Calculated properties

- CuGaSeS (Cc): r2SCAN + spin-orbit coupling (remark: The undoped crystal's own electrons and holes change the coefficient by 10 μV/K or more up to 10¹⁸ per cm³ at 900 K, and the second set's often at heavier doping and lower temperature too. Those values hang on the gap, and on giving electrons and holes the same relaxation time. r2SCAN usually makes a gap too narrow. HSE06 gives these bands a gap of 1.72 eV) Seebeck coefficient α (undoped, direction of maximum σ, T = 600 K) -379 uV/K, Seebeck coefficient α (undoped, direction of maximum σ, T = 900 K) -290 uV/K, intrinsic S at T = 600 K along the principal axis with the second-largest σ -563 uV/K, intrinsic S at T = 900 K along the principal axis with the second-largest σ -412 uV/K, undoped Seebeck coefficient along the third-best conducting direction at 600 K -653 uV/K, undoped Seebeck coefficient along the third-best conducting direction at 900 K -367 uV/K
- Bi₂Sn₃Te₂S₄ (R-3m): HSE06 + spin-orbit coupling S_undoped(600 K) 12 uV/K
- AgCoS₂ (R-3m): HSE06 + spin-orbit coupling S_undoped(600 K) -406 uV/K, S_undoped(900 K) -302 uV/K
- CdZnSi2P4 (I-4): r2SCAN + spin-orbit coupling thermopower S (undoped, a direction, 900 K) -340 uV/K, undoped c-axis Seebeck coefficient at 900 K -154 uV/K
- bismuth oxyselenide (Bi₂O₂Se) (I4/mmm): HSE06 + spin-orbit coupling S_undoped(600 K) -319 uV/K, S_undoped(900 K) -223 uV/K
- Ag₃Sc(AsO₄)₂ (C2/m): r2SCAN + spin-orbit coupling (remark: The undoped crystal's own electrons and holes change the coefficient by 10 μV/K or more up to 10¹⁸ per cm³ at 900 K, and the second set's often at heavier doping and lower temperature too. Those values hang on the gap, and on giving electrons and holes the same relaxation time. r2SCAN usually makes a gap too narrow. HSE06 gives these bands a gap of 2.61 eV; The holes are so heavy that they may hop rather than move in bands, which the calculation assumes) Seebeck coefficient α (undoped, direction of maximum σ, T = 900 K) -678 uV/K, intrinsic S at T = 900 K along the principal axis with the second-largest σ -776 uV/K, undoped Seebeck coefficient along the third-best conducting direction at 900 K -755 uV/K
- AgMg2InTe4 (I-42m): HSE06 + spin-orbit coupling thermopower S (undoped, a direction, 900 K) -597 uV/K, undoped c-axis Seebeck coefficient at 900 K -535 uV/K
- CaCuN (P4₂/mmc): r2SCAN + spin-orbit coupling (remark: The undoped crystal's own electrons and holes change the coefficient by 10 μV/K or more up to 10¹⁹ per cm³ at 600 K and up to 10²⁰ at 900 K, and the second set's often at heavier doping and lower temperature too. Those values, of which some even have their sign reversed, hang on the gap, and on giving electrons and holes the same relaxation time. r2SCAN usually makes a gap too narrow. HSE06 gives these bands a gap of 1.36 eV) thermopower S (undoped, a direction, 300 K) -501 uV/K, thermopower S (undoped, a direction, 600 K) -265 uV/K, thermopower S (undoped, a direction, 900 K) -178 uV/K, undoped c-axis Seebeck coefficient at room temperature -744 uV/K, undoped c-axis Seebeck coefficient at 600 K -412 uV/K, undoped c-axis Seebeck coefficient at 900 K -319 uV/K
- RuSi₂ (Cmce): r2SCAN + spin-orbit coupling (remark: The undoped crystal's own electrons and holes change the coefficient by 10 μV/K or more up to 10¹⁸ per cm³ at 900 K, and the second set's often at heavier doping and lower temperature too. Those values hang on the gap, and on giving electrons and holes the same relaxation time. HSE06 gives these bands a gap of 1.13 eV) thermopower S (undoped, a direction, 600 K) 591 uV/K, thermopower S (undoped, a direction, 900 K) 410 uV/K, thermopower S (undoped, b direction, 600 K) 401 uV/K, thermopower S (undoped, b direction, 900 K) 284 uV/K, undoped c-axis Seebeck coefficient at 600 K 607 uV/K, undoped c-axis Seebeck coefficient at 900 K 418 uV/K
- Ba3Sb2O (Pbam): HSE06 + spin-orbit coupling thermopower S (undoped, a direction, 600 K) -197 uV/K, thermopower S (undoped, a direction, 900 K) -247 uV/K, thermopower S (undoped, b direction, 600 K) -657 uV/K, thermopower S (undoped, b direction, 900 K) -445 uV/K, undoped c-axis Seebeck coefficient at 600 K 298 uV/K, undoped c-axis Seebeck coefficient at 900 K 231 uV/K
- AgIn₃Se₅ (P1): HSE06 + spin-orbit coupling Seebeck coefficient α (undoped, direction of maximum σ, T = 900 K) -436 uV/K, intrinsic S at T = 900 K along the principal axis with the second-largest σ -544 uV/K, undoped Seebeck coefficient along the third-best conducting direction at 900 K -643 uV/K
- Ca₃InP₃ (Pnma): r2SCAN + spin-orbit coupling S_undoped(600 K) -397 uV/K, S_undoped(900 K) -358 uV/K
- CdSnGeAsP (P1): HSE06 + spin-orbit coupling undoped Seebeck coefficient along the third-best conducting direction at room temperature -92 uV/K, undoped Seebeck coefficient along the third-best conducting direction at 600 K -84 uV/K, undoped Seebeck coefficient along the third-best conducting direction at 900 K -69 uV/K
- Sr₂CaAs₂ (Ibam): r2SCAN + spin-orbit coupling thermopower S (undoped, a direction, 900 K) -811 uV/K, thermopower S (undoped, b direction, 900 K) 304 uV/K, undoped c-axis Seebeck coefficient at 900 K 224 uV/K
- LaAs2P3 (P21/m): r2SCAN + spin-orbit coupling (remark: The undoped crystal's own electrons and holes change the coefficient by 10 μV/K or more up to 10²⁰ per cm³ at 300 K, up to 10²⁰ at 600 K and up to 10²⁰ at 900 K, and the second set's often at heavier doping and lower temperature too. Those values, of which some even have their sign reversed, hang on the overlap, and on giving electrons and holes the same relaxation time. r2SCAN can close a real gap. HSE06 gives these bands a gap of 0.09 eV) S_undoped(300 K) 4 uV/K, S_undoped(600 K) -1 uV/K
- BaYCuTe₃ (Cmcm): HSE06 + spin-orbit coupling thermopower S (undoped, a direction, 600 K) -120 uV/K, thermopower S (undoped, a direction, 900 K) -137 uV/K, thermopower S (undoped, b direction, 600 K) -54 uV/K, thermopower S (undoped, b direction, 900 K) -33 uV/K, undoped c-axis Seebeck coefficient at 600 K 287 uV/K, undoped c-axis Seebeck coefficient at 900 K 207 uV/K